Simulation summary

Fe(110)/Si₂CN₄(100); r2SCAN+rVV10; minimum atom–atom distance between film and substrate 2.07 Å; interface dipole 0.0370 eV
Sr₂Nb₅O₉(001)/MgF₂(100); r2SCAN+rVV10; minimum atom–atom distance between film and substrate 2.02 Å; interface dipole -0.81 eV
Ru(0001)/RbNdS₂(101̄4); r2SCAN+rVV10; minimum atom–atom distance between film and substrate 2.47 Å; interface dipole 2.64 eV
RuO₂(110)/AgCl(100); r2SCAN+rVV10; minimum atom–atom distance between film and substrate 2.24 Å; interface dipole 0.314 eV
Pt₂Ge₃(100)/hexagonal CdS(101̄0); r2SCAN+rVV10; minimum atom–atom distance between film and substrate 2.36 Å
Pt₂B(0001)/InGaSb₂(100) [zincblende (110)]; r2SCAN+rVV10; minimum atom–atom distance between film and substrate 2.61 Å; interface dipole 1.16 eV
WTe₂(001)/orthorhombic perovskite BaTiO₃(010); r2SCAN+rVV10; minimum atom–atom distance between film and substrate 2.92 Å; interface dipole 0.02 eV
Al(100)/Ca₄As₂O(001); r2SCAN+rVV10; minimum atom–atom distance between film and substrate 2.68 Å; interface dipole 1.56 eV
hexagonal NbN(101̄0)/NdAlO₃(112̄0); r2SCAN+rVV10; minimum atom–atom distance between film and substrate 2.10 Å; interface dipole 0.521 eV
P4/mbm Nb3Si2(110) on I4/m CsAgO(110); r2SCAN+rVV10; minimum atom–atom distance between film and substrate 1.88 Å; interface dipole 3.29 eV
Pnnm Zr2Se(100) on P4/n SrBr2(110); r2SCAN+rVV10; minimum atom–atom distance between film and substrate 2.83 Å; interface dipole 1.57 eV
tetragonal YSi₂(001)/YScO₃(001); r2SCAN+rVV10; minimum atom–atom distance between film and substrate 1.73 Å; interface dipole 1.68 eV